| Formula | Space group | Case | experiment | Functional | Remark | Result |
|---|---|---|---|---|---|---|
| rhombohedral CsLuSe2 | R-3m | for T = 600 K | - | r2SCAN+rVV10 | - | phonon frequency at which cumulative κ_lat reaches 50% of the total 44 cm-1; phonon frequency at which cumulative κ_lat reaches 90% of the total 96 cm-1 |
| amorphous Si0.57La0.23Ta0.2O1.98 | - | - | - | a learned potential | - | mass per unit volume 4.272 g/cm^3; number density 66.241 atoms/nm³; average coordination number of the cations 4.995 |
| Y2Ti3O9 | Pnma | - | - | DFT-r2SCAN | - | electron m* (∥ b) 0.74 m₀; me* along a 1.9 m₀; effective electron mass in the c direction 3.3 m₀ |
| rhombohedral InSbSe2 | R-3m | - | - | HSE06+SOC | - | undoped electrical conductivity over relaxation time along the a axis at 300 K 16 ×10¹⁸ per Ω m s; undoped electrical conductivity over relaxation time along the a axis at 600 K 24 ×10¹⁸ per Ω m s; undoped electrical conductivity over relaxation time along the a axis at 900 K 38 ×10¹⁸ per Ω m s; intrinsic σ/τ along c at 300 K 12 ×10¹⁸ per Ω m s; intrinsic σ/τ along c at 600 K 20 ×10¹⁸ per Ω m s; intrinsic σ/τ along c at 900 K 34 ×10¹⁸ per Ω m s |
| monoclinic Rb2ZnAsH | P2_1/m | - | - | r2SCAN+SOC | - | ΔEf -0.5 eV per atom |
| tetragonal ThCo2Sn2 | P4/nmm | (001) surface plane, outermost layer half a plane of Sn, subsurface Co | - | DFT-r2SCAN | - | sphere-integrated magnetic moment of the topmost cobalt atoms 0.20 Bohr magnetons |
| amorphous Si0.82Al0.18O1.91 | - | - | - | r2SCAN+rVV10 | a learned potential made the glass | high-frequency dielectric constant ε∞ 2.19; total static dielectric constant 4.15 |
| orthorhombic TiRu3P2 | Pmc2_1 | - | - | DFT-r2SCAN | - | ħω_p 1.33 eV; root-mean-square Fermi velocity 1.77 ×10⁵ m/s; ρ0 × λ 52.2 ×10⁻¹⁶ Ω m²; lowest plasma frequency ωp 1.16 eV; largest principal value of ωp 1.48 eV; product of resistivity and electron mean free path along the most favourable axis 45.9 ×10⁻¹⁶ Ω m² |
| cubic Ca6InO8 | Fm-3m | - | - | DFT-r2SCAN | - | phonon band center 287 cm-1; Debye temperature θD from the average phonon frequency 550 K; maximum phonon gap 0 cm-1; zero-point vibrational energy 53.3 meV/atom; specific heat capacity at constant volume cV (T = 298 K) 0.654 J/g·K |
| triclinic C8H10Cl3PTi | P-1 | - | - | r2SCAN+rVV10 | - | energy separation between the two highest valence bands 0.00 eV |
| rhombohedral beryllium telluride | R-3m | - | BeTe (F-43m): cohesive energy 661 kJ/mol (heats of formation), density 5.09 g/cm³ | r2SCAN+rVV10 | - | energy above the hull (EAH) 109 meV/atom; crystal binding energy relative to isolated atoms 3.55 eV per atom; theoretical density 4.82 g/cm^3; DFT+SOC formation energy -0.341 eV per atom |
| trigonal Al4N2PAs | P3m1 | (11-20) surface plane, 7.0 Å thin film | - | DFT-PBEsol | - | calculated E_gap 1.4 eV |
| tetragonal K2MgMnF6 | P4/mmm | - | - | r2SCAN+U | - | electron effective mass m* 0.54 m₀ |
| ζ-niobia | - | - | - | DFT-r2SCAN | - | pressure derivative of the highest mode frequency 2.3 cm-1/GPa; −∂ln ν/∂ln V for the topmost phonon mode 0.27; γ_min for phonon modes with ω ≥ 50 cm-1 -0.84; bulk modulus (K) 111 GPa |
| monoclinic Cd3O2S | Cc | - | - | DFT-r2SCAN | - | G 16.0 GPa; modulus of elasticity in tension 45.2 GPa; ν 0.41; theoretical density 5.91 g/cm^3; bulk modulus 87.6 GPa; AU 2.6 |
| orthorhombic KAuPuSe3 | Cmcm | - | - | r2SCAN+rVV10 | - | conduction-band density-of-states effective mass 7.4 m₀; conduction band effective density of states Nc at 300 K 5e+20 per cm³; energy offset of the next same-spin conduction band 0.00 eV; effective hole mass 1.9 m₀; density-of-states mass md* for holes 3.0 m₀; valence band effective density of states Nv at 300 K 1.3e+20 per cm³ |
| Ir6ZnGa5 | Cmmm | - | - | DFT-r2SCAN | - | real part of the dielectric function at 633 nm 3.2; imaginary part of the dielectric constant at a wavelength of 633 nm 17 |
| tetragonal CuCd2InS4 | I-42m | - | - | r2SCAN+SOC | The undoped crystal's own electrons and holes change the coefficient by 10 μV/K or more up to 10¹⁸ per cm³ at 600 K and up to 10¹⁹ at 900 K, and the second set's often at heavier doping and lower temperature too. Those values, of which some even have their sign reversed, hang on the gap, and on giving electrons and holes the same relaxation time. r2SCAN usually makes a gap too narrow. HSE06 gives these bands a gap of 1.47 eV | undoped electrical conductivity over relaxation time along the a axis at 600 K 0.020 ×10¹⁸ per Ω m s; undoped electrical conductivity over relaxation time along the a axis at 900 K 0.25 ×10¹⁸ per Ω m s; intrinsic σ/τ along c at 600 K 0.019 ×10¹⁸ per Ω m s; intrinsic σ/τ along c at 900 K 0.25 ×10¹⁸ per Ω m s |
| hexagonal SrPt2P | P6_222 | - | - | DFT-r2SCAN | - | bulk modulus B0 123 GPa |
| monoclinic Sr2Pt2Au | C2/c | - | - | DFT-r2SCAN | - | volume-specific absorption cross-section σ_abs/V of a small sphere in H₂O (400–700 nm) 18 μm²/μm³; volume-specific absorption cross-section σ_abs/V of a small sphere in H₂O (700–1350 nm) 7.1 μm²/μm³ |
| rhombohedral rubidium hexahydroxostannate(IV) | R-3 | - | - | DFT-r2SCAN | - | B/G ratio 2.39; vl 3.61 km s⁻¹; transverse wave speed cT 1.87 km s⁻¹; average elastic wave velocity vm 2.09 km s⁻¹; Debye temperature (ΘD) 277 K; κL,min 0.81 W m⁻¹ K⁻¹ |
| trigonal Ca3Ni2Zn2P4 | P-3m1 | - | - | DFT-r2SCAN | - | ΔEf -0.9 eV per atom |
| Lu2S2Te | P-3m1 | - | - | PET-OMat-S (machine-learned potential) | - | lowest optical-branch frequency at the BZ center (negative for an imaginary mode) 65.59 cm-1; average lattice thermal conductivity at 300 K 1.616 W m⁻¹ K⁻¹; lattice thermal conductivity perpendicular to the c axis at 300 K 1.568 W m⁻¹ K⁻¹; lattice contribution to the c-axis thermal conductivity at 300 K 1.713 W m⁻¹ K⁻¹; κl,avg (300 K, no isotope scattering) 1.624 W m⁻¹ K⁻¹ |
| hexagonal YbPdPb | P-62m | - | - | DFT-r2SCAN | metallic, and in good metals electrons carry most of the heat | B/G ratio 2.68; vl 3.07 km s⁻¹; transverse wave speed cT 1.53 km s⁻¹; average elastic wave velocity vm 1.72 km s⁻¹; Debye temperature (ΘD) 181 K; κL,min 0.43 W m⁻¹ K⁻¹ |
| CeAsTe | I4/mmm | - | - | r2SCAN+rVV10 | - | As–As nearest-neighbor distance 2.97 Å; Ce–As nearest-neighbor distance 3.07 Å; Ce–Te nearest-neighbor distance 3.18 Å |
| tetragonal MnFeRhGa | P-4m2 | - | - | DFT-r2SCAN | - | ΔEf -0.3 eV per atom |
| K2CdSn | Cmcm | - | - | DFT-HSE06 | - | calculated E_gap 0.3 eV |
| YZr4N4 | I4/m | - | - | DFT-r2SCAN | - | electronic DOS at the Fermi energy 0.33 per eV per atom |
| orthorhombic CsHSi2O5 | Pnma | n-type conduction | - | r2SCAN+SOC | - | S at carrier concentration 1e+18 cm⁻³ and T = 300 K -404 uV/K; S at carrier concentration 1e+19 cm⁻³ and T = 300 K -213 uV/K; S at carrier concentration 1e+20 cm⁻³ and T = 300 K -69 uV/K |
| hexagonal SrZn3As3 | P6_3/m | - | - | r2SCAN+rVV10 | - | number of electrons in occupied 3d states per Zn atom 10; centre of gravity of the occupied Zn 3d states with respect to the Fermi energy -7.00 eV; number of electrons in occupied 4s states per As atom 1.8; centre of gravity of the occupied As 4s states with respect to the Fermi energy -10.61 eV; number of electrons in occupied 4p states per As atom 4.6; centre of gravity of the occupied As 4p states with respect to the Fermi energy -2.30 eV |
| tetragonal YAgSe2 | P-42_1m | - | - | DFT-r2SCAN | - | B/G ratio 2.08; vl 4.01 km s⁻¹; transverse wave speed cT 2.17 km s⁻¹; average elastic wave velocity vm 2.42 km s⁻¹; Debye temperature (ΘD) 248 K; κL,min 0.55 W m⁻¹ K⁻¹ |
| La2SiO4Se | Pbcm | - | - | r2SCAN with HSE06 band edges | only lower bounds | p-type doping limit above the VBM -0.13 eV; n-type doping limit (E_CBM − EF) 1.23 eV |